DFT results

MnNi4Pt7 [P-1, #2] | DFT-r2SCAN | sizes of spin moments (with spin-orbit coupling, Mn): 3.90 μB | sizes of spin moments (with spin-orbit coupling, Ni): 0.95 μB | net spin moment (with spin-orbit coupling): 9.45 μB per formula unit
Fr2RbYbCl6 [Fm-3m, #225] | r²SCAN+rVV10 | sizes of spin moments (with spin-orbit coupling, Yb): 0.82 μB | net spin moment (with spin-orbit coupling): 0.91 μB per formula unit
Ta3VFe2 [P4/mmm, #123] | DFT-r2SCAN | sizes of spin moments (with spin-orbit coupling, V): 1.11 μB | sizes of spin moments (with spin-orbit coupling, Fe): 1.51 μB
Tl2TaCl6 [C2/m, #12] | r²SCAN+rVV10 | sizes of spin moments (with spin-orbit coupling, Ta): 0.51 μB
FeCoSb4 [P2/m] | DFT-r2SCAN | sizes of spin moments (with spin-orbit coupling, Fe): 1.23 μB | sizes of spin moments (with spin-orbit coupling, Co): 0.94 μB | net spin moment (with spin-orbit coupling): 0.12 μB per formula unit
Th2Fe2Si2C [C2/m, #12] | DFT-r2SCAN | sizes of spin moments (with spin-orbit coupling, Fe): 1.63 μB
Bi3CrO7 [C2221, #20] | r²SCAN+U | sizes of spin moments (with spin-orbit coupling, Cr): 2.07 μB
Tl2Cr2AsS6 [C2/m, #12] | DFT-r2SCAN | sizes of spin moments (with spin-orbit coupling, Cr): 2.65 μB